Calculated properties

monoclinic ZrSe2 (zirconium selenide) in P2_1/c by MACE-MPA-0 (machine-learned potential) => conventional cell volume 281.8 Å³, number of formula units Z 4, volume per atom 23.48 Å³
Pb2Si5C in P3m1 by DFT (r2SCAN) => conventional cell volume 173.9 Å³, number of formula units Z 1, volume per atom 21.74 Å³
Zr2Ru3NiSi2Ge in Amm2 by BEEF-vdW => unit cell volume (Z = 2) 277.7 Å³
trigonal intermetallic MnIr2Ga2 in P-3m1 by DFT (r2SCAN) => unit-cell volume 78.65 Å³, number of atoms in the cell 5
Sn2Ta3HS6 in P63/mcm by r²SCAN+rVV10 => unit cell volume (24 atoms) 476.4 Å³, volume per atom 19.85 Å³
rhombohedral Sr3TaNbO8 (strontium tantalum niobium oxide) in R3m by MS2 => cell volume (hexagonal axes) 611.8 Å³, number of formula units Z 3
orthorhombic Na2MnAlF7 (sodium manganese aluminum fluoride) in Imma by PBE+U => unit cell volume 579.5 Å³, number of formula units Z 4
L12 AuCu3 by DFT-PBE => volume of the conventional unit cell 54.00 Å³, number of atoms in the cell 4, volume per atom 13.50 Å³
orthorhombic intermetallic TiPtAu7 in Imm2 by EAM (force field) => unit cell volume (Z = 2) 305.6 Å³
monoclinic Mn4CaSr7Ge8O4S24 in Cm by DFT (r2SCAN) => cell volume 2245 Å³, number of formula units Z 2
triclinic GaAlInAs2Sb in P1 by DFT-PBEsol (remark: doubtful: it relaxed to a cell whose proportions differ from the given one's by over 8%) => conventional cell volume 316.5 Å³, number of atoms in the cell 12
trigonal Al2InN2As in P3m1 by DFT (r2SCAN) => cell volume V 95.00 Å³, number of atoms in the cell 6, volume per atom 15.83 Å³
rhombohedral KOsF6 (potassium osmium fluoride) in R-3m by DFT-PBEsol => volume of the unit cell (hexagonal axes, 24 atoms) 376.1 Å³, volume per atom 15.67 Å³
tetragonal CuSrTeF in P4/nmm by CHGNet 0.3.0 (machine-learned potential) => volume of the conventional unit cell 172.9 Å³, number of formula units Z 2
ZrTi3B2S2 in P3m1 by SevenNet-0 (machine-learned potential) => unit-cell volume (8 atoms) 112.0 Å³
orthorhombic Mn2Ta5S10 (manganese tantalum sulfide) in C222_1 by r²SCAN+rVV10 => unit cell volume 1210 Å³, number of formula units Z 4
Mn4Ni8Ga3Ge in R-3m by DFT (r2SCAN) => unit cell volume (hexagonal axes) 576.5 Å³, number of formula units Z 3, volume per atom 12.01 Å³
V4ZnC2As in P-6m2 by DFT-PBEsol => unit cell volume 92.77 Å³, number of atoms in the cell 8
tetragonal CdNi2O4 (cadmium nickel oxide) in I4_1/amd by hybrid DFT (HSE06) => unit cell volume (28 atoms) 304.9 Å³
tetragonal intermetallic La2Ag in I4/mmm by DFT (r2SCAN) => unit cell volume 183.7 Å³, number of formula units Z 2, volume per atom 30.62 Å³
rhombohedral RbRhTe2 (rubidium rhodium telluride) in R3m by MS1 => cell volume (hexagonal axes) 355.1 Å³, number of atoms in the cell 12
MoCrGaC in P-3m1 by PET-OMat-S (machine-learned potential) => volume of the unit cell 98.88 Å³, number of formula units Z 2
trigonal MgHg2Zn3Se6 (magnesium mercury zinc selenide) in P31m by DFT (LDA) => volume of the unit cell 289.4 Å³, number of atoms in the cell 12
rhombohedral GaAlN2 (gallium aluminum nitride) in R-3m by DFT (LDA) => cell volume (hexagonal axes) 104.8 Å³, number of atoms in the cell 12
cubic GaNbO4 (gallium niobium oxide) in F-43m by hybrid DFT (HSE06) => unit cell volume (24 atoms) 595.0 Å³
rock salt ZrN in Fm-3m by SevenNet-0 (machine-learned potential) => unit cell volume (8 atoms) 98.34 Å³, volume per atom 12.29 Å³
FeSbAs in Pmn21 by PET-OMAD-S (machine-learned potential) => conventional cell volume (Z = 2) 102.2 Å³
GeSnO4 in F-43m by rigid-ion Morse (force field) => unit cell volume 592.2 Å³, number of atoms in the cell 24, volume per atom 24.68 Å³
monoclinic Ga3InN4 (gallium indium nitride) in Cm by DFT-PBE => volume of the unit cell 204.6 Å³, number of formula units Z 2, volume per atom 12.78 Å³
monoclinic Li3B8N9 in Cm by r²SCAN+rVV10 => unit-cell volume 351.2 Å³, number of atoms in the cell 40
orthorhombic InLaO3 in Pnma by DFT (r2SCAN) => unit cell volume (Z = 4) 281.6 Å³, volume per atom 14.08 Å³
tetragonal intermetallic Ag2Cu5 in I4/mmm by hybrid DFT (HSE06) => volume of the conventional unit cell (Z = 2) 191.6 Å³